First-principles data

GaScIn2N4 (No. 65) by DFT-LDA → volume of the conventional unit cell (16 atoms) 179.7 Å³
AlNbSe2Te2 (P-6m2) by r²SCAN+D3(BJ) → volume of the conventional unit cell (6 atoms) 143.9 Å³
TiAs (P63/mmc) by r²SCAN+rVV10 → volume of the conventional unit cell 137.0 Å³, number of formula units Z 4
MoSeS (No. 12) by GFN1-xTB (tight binding) (remark: doubtful: it relaxed to a cell whose proportions differ from the given one's by over 8%) → volume of the conventional unit cell (24 atoms) 457.1 Å³
Ba4SrNb3O12 (No. 229) by r2SCAN meta-GGA → volume of the conventional unit cell (Z = 2) 599.6 Å³
In5N2PSbAs (No. 8) by r2SCAN meta-GGA → volume of the conventional unit cell 458.6 Å³, number of atoms in the cell 20
YCu2P2 (No. 164) by PET-MAD-S 1.6 (machine-learned potential) → volume of the conventional unit cell 84.35 Å³, number of atoms in the cell 5, volume per atom 16.87 Å³
ScTaP2 (No. 166) by MACE-MPA-0 (machine-learned potential) → volume of the conventional unit cell (hexagonal axes) 200.3 Å³, number of atoms in the cell 12